{"compound": "SrLaMgTaO6", "space_group": "Pc", "method": "r2SCAN meta-GGA", "remark": "signs depend on the cell's orientation", "piezoelectric charge constant (d11) [pC/N]": -1.3, "piezoelectric charge constant (d12) [pC/N]": 0.3, "piezoelectric charge constant (d13) [pC/N]": 0.4, "piezoelectric charge constant (d15) [pC/N]": 1.8, "piezoelectric charge constant (d24) [pC/N]": -2.6, "piezoelectric charge constant (d26) [pC/N]": -1.8}
{"compound": "orthorhombic As1 Sb1 Sr2 Zn1", "space_group": "Cmc21, no. 36", "method": "r²SCAN+rVV10 and r²SCAN", "remark": "signs depend on the cell's orientation", "piezoelectric charge constant (d15) [pC/N]": -1.0, "piezoelectric charge constant (d24) [pC/N]": -27.7, "piezoelectric charge constant (d31) [pC/N]": 0.0, "piezoelectric charge constant (d32) [pC/N]": -13.6, "piezoelectric charge constant (d33) [pC/N]": 13.0}
{"compound": "hexagonal Ag1 Nd3 S7 Si1", "space_group": "P63, no. 173", "method": "r2SCAN meta-GGA", "remark": "signs depend on the cell's orientation", "piezoelectric charge constant (d14) [pC/N]": 4.2, "piezoelectric charge constant (d15) [pC/N]": 7.3, "piezoelectric charge constant (d31) [pC/N]": 4.9, "piezoelectric charge constant (d33) [pC/N]": -8.5}
{"compound": "hexagonal In2 S3", "space_group": "P61, no. 169", "method": "r²SCAN+rVV10 and r²SCAN", "remark": "signs depend on the cell's orientation", "piezoelectric charge constant (d14) [pC/N]": -1.4, "piezoelectric charge constant (d15) [pC/N]": -2.3, "piezoelectric charge constant (d31) [pC/N]": -2.1, "piezoelectric charge constant (d33) [pC/N]": 10.3}
{"compound": "triclinic Hf7 O16 Zr1", "space_group": "P1, no. 1", "method": "r2SCAN meta-GGA", "remark": "signs depend on the cell's orientation", "piezoelectric charge constant (d31) [pC/N]": 0.0, "piezoelectric charge constant (d32) [pC/N]": 0.1, "piezoelectric charge constant (d33) [pC/N]": 0.0, "piezoelectric charge constant (d34) [pC/N]": 2.2, "piezoelectric charge constant (d35) [pC/N]": -2.2, "piezoelectric charge constant (d36) [pC/N]": -0.1}
{"compound": "monoclinic Ba3 F16 Mg4 Sr1", "space_group": "Cm, no. 8", "method": "r2SCAN meta-GGA", "remark": "signs depend on the cell's orientation", "piezoelectric charge constant (d31) [pC/N]": 10.2, "piezoelectric charge constant (d32) [pC/N]": -1.2, "piezoelectric charge constant (d33) [pC/N]": -4.8, "piezoelectric charge constant (d35) [pC/N]": -4.2}
{"compound": "rhombohedral Ga2 Mg3 Se6", "space_group": "R3, no. 146", "method": "r²SCAN+rVV10 and r²SCAN", "remark": "signs depend on the cell's orientation", "piezoelectric charge constant (d11) [pC/N]": -2.5, "piezoelectric charge constant (d14) [pC/N]": 0.9, "piezoelectric charge constant (d15) [pC/N]": -9.2, "piezoelectric charge constant (d22) [pC/N]": 0.2, "piezoelectric charge constant (d31) [pC/N]": -3.1, "piezoelectric charge constant (d33) [pC/N]": 3.3}
{"compound": "hexagonal Ca1 La4 O13 Si3", "space_group": "P63, no. 173", "method": "r2SCAN meta-GGA", "remark": "signs depend on the cell's orientation", "piezoelectric charge constant (d14) [pC/N]": -11.7, "piezoelectric charge constant (d15) [pC/N]": -2.0, "piezoelectric charge constant (d31) [pC/N]": -0.8, "piezoelectric charge constant (d33) [pC/N]": -0.9}
{"compound": "hemimorphite (Zn4Si2O7(OH)2·H2O)", "method": "r2SCAN meta-GGA", "remark": "signs depend on the cell's orientation", "piezoelectric charge constant (d15) [pC/N]": 0.0, "piezoelectric charge constant (d24) [pC/N]": 0.4, "piezoelectric charge constant (d31) [pC/N]": 2.8, "piezoelectric charge constant (d32) [pC/N]": 2.3, "piezoelectric charge constant (d33) [pC/N]": -8.1}
{"compound": "monoclinic Se2 Sr1 Te1", "space_group": "Pm, no. 6", "method": "r²SCAN+rVV10 and r²SCAN", "remark": "signs depend on the cell's orientation", "piezoelectric charge constant (d11) [pC/N]": 1.8, "piezoelectric charge constant (d12) [pC/N]": -0.5, "piezoelectric charge constant (d13) [pC/N]": -0.2, "piezoelectric charge constant (d15) [pC/N]": -14.1, "piezoelectric charge constant (d24) [pC/N]": 21.6, "piezoelectric charge constant (d26) [pC/N]": 12.1}
{"compound": "rhombohedral B4 Cr3 La1 O12", "space_group": "R32, no. 155", "method": "r²SCAN+U and HSE06", "remark": "signs depend on the cell's orientation", "piezoelectric charge constant (d11) [pC/N]": 7.1, "piezoelectric charge constant (d14) [pC/N]": -13.7}
{"compound": "orthorhombic As1 Ca2 P1 Zn1", "space_group": "Cmc21, no. 36", "method": "r2SCAN meta-GGA", "remark": "signs depend on the cell's orientation", "piezoelectric charge constant (d15) [pC/N]": -0.4, "piezoelectric charge constant (d24) [pC/N]": -13.4, "piezoelectric charge constant (d31) [pC/N]": 0.1, "piezoelectric charge constant (d32) [pC/N]": -11.2, "piezoelectric charge constant (d33) [pC/N]": 13.7}
{"compound": "orthorhombic Al2 Ca1 F2 O8 Sr5", "space_group": "Fmm2, no. 42", "method": "r2SCAN meta-GGA", "remark": "signs depend on the cell's orientation", "piezoelectric charge constant (d15) [pC/N]": -1.9, "piezoelectric charge constant (d24) [pC/N]": -2.9, "piezoelectric charge constant (d31) [pC/N]": -0.2, "piezoelectric charge constant (d32) [pC/N]": -1.9, "piezoelectric charge constant (d33) [pC/N]": 2.6}
{"compound": "cubic Ca4 N12 P6 S1", "space_group": "I-43m, no. 217", "method": "r2SCAN meta-GGA", "remark": "signs depend on the cell's orientation", "piezoelectric charge constant (d14) [pC/N]": 16.1}
{"compound": "Cu2ZnSiSe4", "space_group": "Pmn21", "method": "r2SCAN meta-GGA", "remark": "signs depend on the cell's orientation", "piezoelectric charge constant (d15) [pC/N]": 0.1, "piezoelectric charge constant (d24) [pC/N]": -0.3, "piezoelectric charge constant (d31) [pC/N]": -0.3, "piezoelectric charge constant (d32) [pC/N]": -0.6, "piezoelectric charge constant (d33) [pC/N]": 0.7}
{"compound": "cubic Al1 Ir1 Mn1 Ta1", "space_group": "F-43m, no. 216", "method": "r2SCAN meta-GGA", "remark": "signs depend on the cell's orientation", "piezoelectric charge constant (d14) [pC/N]": -7.9}